NaSc2BiO6 in #146
functional: DFT-PBEsol
static permittivity: 15.4